First-principles data

## δ-Al3Ni2 in P-3m1
EAM (force field) results
cell volume (5 atoms): 67.15 Å³

## As3 Sn1 Te4 Y8 in R-3m, no. 166
r2SCAN+rVV10 results
cell volume V (hexagonal axes, Z = 3): 1316 Å³
volume per atom: 27.42 Å³

## Pb1 Sn3 in P-6m2, no. 187
DFT-PBEsol results
conventional cell volume (Z = 1): 121.1 Å³

## isoferroplatinum (Pt3Fe)
DFT-r2SCAN results
remark: not the ground state
unit cell volume (4 atoms): 58.89 Å³

## SrMg5O6 in C2/m
DFT-PBEsol results
unit cell volume: 257.0 Å³
number of atoms in the cell: 24

## Ba1 Cs1 O3 Rh1 in C2/m, no. 12
DFT-r2SCAN results
volume of the unit cell (24 atoms): 473.3 Å³

## Ag1 Mg1 Y1 in P-62m, no. 189
DFT-r2SCAN results
volume of the unit cell: 211.3 Å³
number of atoms in the cell: 9
volume per atom: 23.48 Å³

## TaSi4C3Ge2 in Cm
DFT-HSE06 results
unit cell volume (20 atoms): 282.8 Å³
volume per atom: 14.14 Å³

## Ir3 O10 V2 in P42/mnm, no. 136
DFT-r2SCAN results
unit-cell volume: 308.4 Å³
number of atoms in the cell: 30

## PbSiGe6 in I-4
DFT-r2SCAN results
volume of the unit cell (Z = 2): 389.5 Å³

## Na4 O4 Pb1 in P-1, no. 2
PET-OMAD-S (machine-learned potential) results
volume of the unit cell: 283.4 Å³
number of atoms in the cell: 18
volume per atom: 15.74 Å³

## beta-Li3Sb
WC results
unit cell volume (Z = 4): 278.7 Å³

## Co2 Fe3 Y1 in P6/mmm, no. 191
DFT-r2SCAN results
unit cell volume (6 atoms): 87.06 Å³

## full-Heusler LiPd2Si
MS1 results
unit cell volume (Z = 4): 202.3 Å³
volume per atom: 12.64 Å³

## orthorhombic BiMnO3
DFT-HSE06 results
unit-cell volume (Z = 4): 243.0 Å³

## Al2 Fe9 Ge1 in P-3m1, no. 164
DFT-HSE06 results
cell volume V: 153.8 Å³
number of atoms in the cell: 12
volume per atom: 12.82 Å³